First-principles data

We ran r2SCAN+rVV10 with HSE06 band edges on F on Se's site in K3NbSe4 (Pnma) (site 8d at 0.17 0.57 0.95) (remark: further charges may be stable) and found that its number of unpaired electrons (q = +1) is 0.00 and its number of unpaired electrons (q = 0) is 1.

When Ti3SeCl7 (P3) (at 600 K) is calculated with r2SCAN+U+rVV10, the percentage ratio of third-order to harmonic forces under classical thermal sampling is 27, the percent 4-phonon contribution to τ⁻¹ of heat-carrying phonons is 13 and the percentage of lattice thermal conductivity from wave-like tunnelling is 15.

We ran MACE-MPA-0 (machine-learned potential) on AuCuFePt (I-4m2) and found that its VRH shear modulus G is 57.67 GPa, its isotropic Young's modulus in the Voigt–Reuss–Hill (VRH) scheme is 155.7 GPa, its elastic stiffness coefficient c11 is 238.6 GPa, its elastic stiffness coefficient c12 is 135.0 GPa, its elastic stiffness coefficient c13 is 153.5 GPa and its elastic stiffness coefficient c33 is 197.3 GPa.

When CuTi2Zn5 (I4/mmm) is calculated with r²SCAN, the net magnetization is 0.2 μ_B/atom.